First-principles data

crystal	method	unit cell volume (hexagonal axes) [Å³]	number of atoms in the cell
rhombohedral KNbO3	BLYP	208.4	15